{"compound": "Mn3Ni4Zn", "space_group": "R-3m", "method": "r²SCAN", "energy above hull [meV/atom]": 4, "cohesive energy [eV/atom]": 4.00, "states at Fermi level [per eV per atom]": 0.35, "unenhanced Sommerfeld coefficient [mJ/(mol K²)]": 6.48, "density [g/cm³]": 7.92}
{"compound": "Y6C2PS3", "space_group": "#12", "method": "r²SCAN", "energy above hull [meV/atom]": 9, "cohesive energy [eV/atom]": 6.09, "states at Fermi level [per eV per atom]": 0.16, "unenhanced Sommerfeld coefficient [mJ/(mol K²)]": 4.7, "density [g/cm³]": 4.72}
{"compound": "Pt9V2Sc", "space_group": "#123", "method": "r²SCAN", "energy above hull [meV/atom]": 5, "cohesive energy [eV/atom]": 6.09, "states at Fermi level [per eV per atom]": 0.87, "unenhanced Sommerfeld coefficient [mJ/(mol K²)]": 24.7, "density [g/cm³]": 17.41, "formation energy with spin-orbit coupling [eV/atom]": -0.699}
{"compound": "cadmium polonide (CdPo)", "space_group": "#216", "method": "r²SCAN+rVV10", "energy above hull [meV/atom]": 0.0, "cohesive energy [eV/atom]": 2.19, "states at Fermi level [per eV per atom]": 0.002, "unenhanced Sommerfeld coefficient [mJ/(mol K²)]": 0.012, "density [g/cm³]": 7.08, "formation energy with spin-orbit coupling [eV/atom]": -0.223, "measured": "density = 7.2 g/cm³ (sphalerite)"}
{"compound": "CuNi4Fe5", "space_group": "#2", "method": "r²SCAN", "energy above hull [meV/atom]": 68, "cohesive energy [eV/atom]": 4.60, "states at Fermi level [per eV per atom]": 0.65, "unenhanced Sommerfeld coefficient [mJ/(mol K²)]": 15.3, "density [g/cm³]": 8.45}
{"compound": "Zn2Ag2Sr3P4", "space_group": "#164", "method": "r²SCAN", "energy above hull [meV/atom]": 29, "cohesive energy [eV/atom]": 3.35, "states at Fermi level [per eV per atom]": 0.03, "unenhanced Sommerfeld coefficient [mJ/(mol K²)]": 0.9, "density [g/cm³]": 4.97}
{"compound": "Pt6RhTi", "space_group": "#123", "method": "r²SCAN", "energy above hull [meV/atom]": 55, "cohesive energy [eV/atom]": 5.99, "states at Fermi level [per eV per atom]": 1.07, "unenhanced Sommerfeld coefficient [mJ/(mol K²)]": 20.24, "density [g/cm³]": 18.27, "formation energy with spin-orbit coupling [eV/atom]": -0.447}
{"compound": "Tl3AgU2Te6", "space_group": "C2/m", "method": "r²SCAN+rVV10", "energy above hull [meV/atom]": 46, "cohesive energy [eV/atom]": 3.74, "states at Fermi level [per eV per atom]": 0.19, "unenhanced Sommerfeld coefficient [mJ/(mol K²)]": 5.4, "density [g/cm³]": 8.07, "formation energy with spin-orbit coupling [eV/atom]": -0.604}
{"compound": "BiCuPd4", "space_group": "#12", "method": "r²SCAN", "energy above hull [meV/atom]": 56, "cohesive energy [eV/atom]": 3.91, "states at Fermi level [per eV per atom]": 0.39, "unenhanced Sommerfeld coefficient [mJ/(mol K²)]": 5.52, "density [g/cm³]": 12.08, "formation energy with spin-orbit coupling [eV/atom]": -0.111}
{"compound": "HfNiPtGa", "space_group": "F-43m", "method": "r²SCAN", "energy above hull [meV/atom]": 114, "cohesive energy [eV/atom]": 5.61, "states at Fermi level [per eV per atom]": 0.57, "unenhanced Sommerfeld coefficient [mJ/(mol K²)]": 5.40, "density [g/cm³]": 13.68, "formation energy with spin-orbit coupling [eV/atom]": -0.724}
{"compound": "HfCr2Al5", "space_group": "I4/mmm", "method": "r²SCAN", "energy above hull [meV/atom]": 55, "cohesive energy [eV/atom]": 4.19, "states at Fermi level [per eV per atom]": 0.41, "unenhanced Sommerfeld coefficient [mJ/(mol K²)]": 7.84, "density [g/cm³]": 5.53, "formation energy with spin-orbit coupling [eV/atom]": -0.280}
{"compound": "Zn2LaSr2As4", "space_group": "#12", "method": "r²SCAN+rVV10", "energy above hull [meV/atom]": 44, "cohesive energy [eV/atom]": 3.75, "states at Fermi level [per eV per atom]": 0.26, "unenhanced Sommerfeld coefficient [mJ/(mol K²)]": 5.49, "density [g/cm³]": 5.58}
{"compound": "Pu3YO8", "space_group": "#166", "method": "r²SCAN+U", "energy above hull [meV/atom]": 29, "states at Fermi level [per eV per atom]": 0.28, "unenhanced Sommerfeld coefficient [mJ/(mol K²)]": 8.0, "density [g/cm³]": 10.16, "states at Fermi level with spin-orbit coupling [per eV per atom]": 0.28}
{"compound": "Nb2Co4Zn3", "space_group": "C2/m", "method": "r²SCAN", "energy above hull [meV/atom]": 55, "cohesive energy [eV/atom]": 4.14, "states at Fermi level [per eV per atom]": 0.33, "unenhanced Sommerfeld coefficient [mJ/(mol K²)]": 6.93, "density [g/cm³]": 8.64}
{"compound": "YCo4In", "space_group": "F-43m", "method": "r²SCAN", "energy above hull [meV/atom]": 115, "cohesive energy [eV/atom]": 4.34, "states at Fermi level [per eV per atom]": 1.15, "unenhanced Sommerfeld coefficient [mJ/(mol K²)]": 16.26, "density [g/cm³]": 8.20}
{"compound": "TaPu3Na3S8", "space_group": "#166", "method": "r²SCAN", "energy above hull [meV/atom]": 53, "cohesive energy [eV/atom]": 4.72, "states at Fermi level [per eV per atom]": 0.48, "unenhanced Sommerfeld coefficient [mJ/(mol K²)]": 17.1, "density [g/cm³]": 5.65, "formation energy with spin-orbit coupling [eV/atom]": -1.729}
{"compound": "CuNiPtO4", "space_group": "Imma", "method": "r²SCAN+U", "energy above hull [meV/atom]": 26, "states at Fermi level [per eV per atom]": 0.42, "unenhanced Sommerfeld coefficient [mJ/(mol K²)]": 6.86, "density [g/cm³]": 8.32, "formation energy with spin-orbit coupling [eV/atom]": -0.890}
{"compound": "HfNbSi", "space_group": "I4/mmm", "method": "r²SCAN", "energy above hull [meV/atom]": 30, "cohesive energy [eV/atom]": 6.56, "states at Fermi level [per eV per atom]": 0.45, "unenhanced Sommerfeld coefficient [mJ/(mol K²)]": 3.21, "density [g/cm³]": 9.36, "formation energy with spin-orbit coupling [eV/atom]": -0.741}
{"compound": "CrMo4Nb5", "space_group": "#123", "method": "r²SCAN", "energy above hull [meV/atom]": 57, "cohesive energy [eV/atom]": 5.87, "states at Fermi level [per eV per atom]": 0.70, "unenhanced Sommerfeld coefficient [mJ/(mol K²)]": 16.5, "density [g/cm³]": 9.15}
{"compound": "Sn2GaBa2", "space_group": "#38", "method": "r²SCAN", "energy above hull [meV/atom]": 112, "cohesive energy [eV/atom]": 3.32, "states at Fermi level [per eV per atom]": 0.43, "unenhanced Sommerfeld coefficient [mJ/(mol K²)]": 5.05, "density [g/cm³]": 5.60, "formation energy with spin-orbit coupling [eV/atom]": -0.633}
{"compound": "CuPt2Sc4", "space_group": "#166", "method": "r²SCAN", "energy above hull [meV/atom]": 35, "cohesive energy [eV/atom]": 5.37, "states at Fermi level [per eV per atom]": 0.69, "unenhanced Sommerfeld coefficient [mJ/(mol K²)]": 11.41, "density [g/cm³]": 7.79, "formation energy with spin-orbit coupling [eV/atom]": -0.897}
{"compound": "Pt14CrV", "space_group": "#123", "method": "r²SCAN", "energy above hull [meV/atom]": 15, "cohesive energy [eV/atom]": 5.72, "states at Fermi level [per eV per atom]": 1.16, "unenhanced Sommerfeld coefficient [mJ/(mol K²)]": 43.7, "density [g/cm³]": 19.59, "formation energy with spin-orbit coupling [eV/atom]": -0.228}
{"compound": "Al7Pd5Y", "space_group": "#44", "method": "r²SCAN", "energy above hull [meV/atom]": 104, "cohesive energy [eV/atom]": 4.60, "states at Fermi level [per eV per atom]": 0.33, "unenhanced Sommerfeld coefficient [mJ/(mol K²)]": 10.0, "density [g/cm³]": 6.44}
{"compound": "Cu2Y7Te2", "space_group": "#44", "method": "r²SCAN", "energy above hull [meV/atom]": 0.0, "cohesive energy [eV/atom]": 4.42, "states at Fermi level [per eV per atom]": 0.64, "unenhanced Sommerfeld coefficient [mJ/(mol K²)]": 16.5, "density [g/cm³]": 5.56, "formation energy with spin-orbit coupling [eV/atom]": -0.670}
{"compound": "ScMnSr2O6", "space_group": "#225", "method": "r²SCAN+U", "energy above hull [meV/atom]": 22, "states at Fermi level [per eV per atom]": 0.26, "unenhanced Sommerfeld coefficient [mJ/(mol K²)]": 6.1, "density [g/cm³]": 5.04}
{"compound": "La3As2Te", "space_group": "#164", "method": "r²SCAN+rVV10", "energy above hull [meV/atom]": 0.0, "cohesive energy [eV/atom]": 5.45, "states at Fermi level [per eV per atom]": 0.28, "unenhanced Sommerfeld coefficient [mJ/(mol K²)]": 3.96, "density [g/cm³]": 6.24, "formation energy with spin-orbit coupling [eV/atom]": -1.896}
{"compound": "Sn4InSr", "space_group": "#71", "method": "r²SCAN", "energy above hull [meV/atom]": 46, "cohesive energy [eV/atom]": 3.14, "states at Fermi level [per eV per atom]": 0.38, "unenhanced Sommerfeld coefficient [mJ/(mol K²)]": 5.34, "density [g/cm³]": 6.36, "formation energy with spin-orbit coupling [eV/atom]": -0.271}
{"compound": "V3TiC", "space_group": "#62", "method": "r²SCAN", "energy above hull [meV/atom]": 83, "cohesive energy [eV/atom]": 5.60, "states at Fermi level [per eV per atom]": 0.68, "unenhanced Sommerfeld coefficient [mJ/(mol K²)]": 7.95, "density [g/cm³]": 5.88}
{"compound": "Bi4Y3La", "space_group": "#65", "method": "r²SCAN+rVV10", "energy above hull [meV/atom]": 11, "cohesive energy [eV/atom]": 4.60, "states at Fermi level [per eV per atom]": 0.11, "unenhanced Sommerfeld coefficient [mJ/(mol K²)]": 2.08, "density [g/cm³]": 7.94, "formation energy with spin-orbit coupling [eV/atom]": -1.155}
{"compound": "Ti5Ir6Cu", "space_group": "Immm", "method": "r²SCAN", "energy above hull [meV/atom]": 19, "cohesive energy [eV/atom]": 6.68, "states at Fermi level [per eV per atom]": 0.57, "unenhanced Sommerfeld coefficient [mJ/(mol K²)]": 16.0, "density [g/cm³]": 13.82, "formation energy with spin-orbit coupling [eV/atom]": -0.833}
{"compound": "Rh2NpSi2", "space_group": "#139", "method": "r²SCAN", "energy above hull [meV/atom]": 0.0, "cohesive energy [eV/atom]": 5.96, "states at Fermi level [per eV per atom]": 0.54, "unenhanced Sommerfeld coefficient [mJ/(mol K²)]": 6.40, "density [g/cm³]": 9.96, "formation energy with spin-orbit coupling [eV/atom]": -1.020}
{"compound": "Rb2PdBr5", "space_group": "P4/mmm", "method": "r²SCAN+rVV10", "energy above hull [meV/atom]": 7, "cohesive energy [eV/atom]": 2.91, "states at Fermi level [per eV per atom]": 0.07, "unenhanced Sommerfeld coefficient [mJ/(mol K²)]": 1.28, "density [g/cm³]": 4.13}